Within r²SCAN, rhombohedral Cu3TeS3Cl in R3m is found to have a unit-cell volume (hexagonal axes) of 480.0 Å³, a number of formula units Z of 3 and a volume per atom of 20.00 Å³. tetragonal Pb2SSe in P4/mmm was studied in GGA-PBE, where its unit cell volume equals 114.1 Å³, its number of formula units Z equals 1 and its volume per atom equals 28.52 Å³. orthorhombic LiCa3Fe12Ti16O48 in Fmm2 was studied in r2SCAN+U, where its cell volume V equals 3338 Å³ and its number of atoms in the cell equals 320. BaTe in Pm-3m was studied in r²SCAN, where its unit cell volume (2 atoms) equals 76.31 Å³. Within GGA-PBEsol, orthorhombic CdBeSSe in Pmn2_1 is found to have a volume of the unit cell (8 atoms) of 162.9 Å³. Ca2Mg3Ga in R-3m was studied in HSE03, where its volume of the unit cell (hexagonal axes) equals 472.5 Å³ and its number of atoms in the cell equals 18. tetragonal TiAgAl2 in I-4m2 was studied in PBEsol+SOC, where its unit cell volume equals 127.6 Å³, its number of formula units Z equals 2 and its volume per atom equals 15.96 Å³. Ga2NP in P3m1 was studied in CHGNet 0.3.0 (machine-learned potential), where its cell volume V equals 64.82 Å³ and its number of atoms in the cell equals 4. Within MACE-MPA-0 (machine-learned potential), tetragonal RbCs2TeH in P4/mmm is found to have a unit-cell volume of 198.4 Å³ and a number of formula units Z of 1. Within vdW-DF2, trigonal RbCrTeO6 in P312 is found to have a cell volume V of 150.2 Å³ and a number of formula units Z of 1. rhombohedral CdZnSeTe in R3m was studied in MACE-MPA-0 (machine-learned potential), where its cell volume V (hexagonal axes) equals 286.0 Å³, its number of formula units Z equals 3 and its volume per atom equals 23.84 Å³. trigonal Sc2CF2 in P-3m1 was studied in r²SCAN, where its unit-cell volume equals 62.75 Å³ and its number of formula units Z equals 1. Within r²SCAN, trigonal BaLaZn2Si2 in P-3m1 is found to have a unit cell volume of 147.6 Å³ and a number of atoms in the cell of 6. AgBaErS3 in C2/m was studied in r²SCAN, where its unit cell volume equals 585.8 Å³ and its number of atoms in the cell equals 24. cubic BaSrMnWO6 in F-43m was studied in GGA-PBEsol, where its unit-cell volume equals 526.1 Å³, its number of atoms in the cell equals 40 and its volume per atom equals 13.15 Å³. Within PW91, monoclinic YSbO4 in P2/c is found to have a conventional cell volume (12 atoms) of 156.0 Å³ and a volume per atom of 13.00 Å³. PbSnMgS3 in I4mm was studied in PET-OMAD-S (machine-learned potential), where its cell volume equals 273.8 Å³, its number of formula units Z equals 2 and its volume per atom equals 22.81 Å³. Within r²SCAN, tetragonal BaZnSbAs in P4/nmm is found to have a unit-cell volume of 220.0 Å³ and a number of atoms in the cell of 8. Sr2As2O2S3 in C2/m was studied in r²SCAN, where its conventional cell volume (18 atoms) equals 366.8 Å³ and its volume per atom equals 20.38 Å³. cubic PdBe4Cd in F-43m was studied in r²SCAN, where its cell volume V equals 258.7 Å³, its number of atoms in the cell equals 24 and its volume per atom equals 10.78 Å³. Within r2SCAN+U+rVV10, K2VBr6 in C2/m is found to have a volume of the conventional unit cell of 530.3 Å³ and a number of atoms in the cell of 18. Within GGA-PBEsol, InGaSb2 in Pmn21 is found to have a volume of the unit cell of 251.7 Å³ and a number of atoms in the cell of 8. Within GGA-PBEsol, tetragonal PrPd2Hg4Tl3 in I-4m2 is found to have a unit-cell volume of 470.2 Å³, a number of formula units Z of 2 and a volume per atom of 23.51 Å³. Within SevenNet-0 (machine-learned potential), orthorhombic Ca2CdO3 in Immm is found to have a cell volume (12 atoms) of 167.5 Å³. trigonal Ge3C in P3m1 was studied in LAK, where its cell volume V equals 144.5 Å³, its number of formula units Z equals 2 and its volume per atom equals 18.07 Å³. Within r²SCAN, cubic La5Fe3In2 in I2_13 is found to have a cell volume of 1073 Å³ and a number of formula units Z of 4. bcc Ag was studied in r²SCAN, where its unit cell volume equals 35.06 Å³ and its number of atoms in the cell equals 2. rhombohedral PbMgF6 in R-3 was studied in GGA-PBE, where its cell volume (hexagonal axes, Z = 3) equals 368.9 Å³. Within r²SCAN, rhombohedral CoTcO3 in R3c is found to have a unit cell volume (hexagonal axes) of 314.4 Å³ and a number of formula units Z of 6. Within LDA, orthorhombic Sc2YN3 in Pmmn is found to have a unit cell volume (12 atoms) of 142.9 Å³. orthorhombic CaSn4 in Cmmm was studied in r²SCAN, where its unit cell volume equals 539.6 Å³, its number of formula units Z equals 4 and its volume per atom equals 26.98 Å³. Within AM05, cubic LiZn3 in Fm-3m is found to have a unit cell volume of 208.8 Å³, a number of formula units Z of 4 and a volume per atom of 13.05 Å³.